Computed values

| Formula | Space group | System | Method | Mean-field Curie temperature by linear response [K] | Curie-Weiss temperature by linear response [K] | Magnon bandwidth by linear response [meV] |
|---|---|---|---|---|---|---|
| rhombohedral VTcF6 | No. 148 | transition: Curie | r²SCAN linear response | 439 | -422 | 91 |